First-principles data

Pt3In2Te2 (space group #166)
functional: DFT-LDA
calculated band gap: 0.00 eV

Ti2VPtC (space group #123)
functional: r²SCAN
states at Fermi level with spin-orbit coupling: 0.51 per eV per atom
cohesive energy with spin-orbit coupling: 6.12 eV/atom

Al3GaP4S12Se4 (space group #1)
functional: r²SCAN
longest distance from Al to its first shell of neighbours: 2.397 Å

Sc3Ag2Al7 (space group #166)
functional: r²SCAN
elastic constant (C11): 187 GPa
elastic constant (C12): 45.3 GPa
elastic constant (C13): 55.6 GPa
elastic constant (C33): 197 GPa
elastic constant (C44): 58.5 GPa
elastic constant (C14): -2.9 GPa

Rb3NaV2O7 (space group #12)
functional: HSE
calculated least direct gap: 5.16 eV
calculated band gap with spin-orbit coupling: 5.07 eV

Cr7Al45 (space group C2/m)
functional: r²SCAN
largest spin moment within a sphere: 1.18 μB

Zr15O8 (space group P31m)
functional: r²SCAN, with faces that a learned potential relaxed and DFT didn't
formation energy of a 5 nm particle, from slabs that a learned potential relaxed and DFT didn't: -1.817 eV per atom

C8H6Br2CdN4 (space group #63)
functional: HSE
calculated layer band gap: 1.51 eV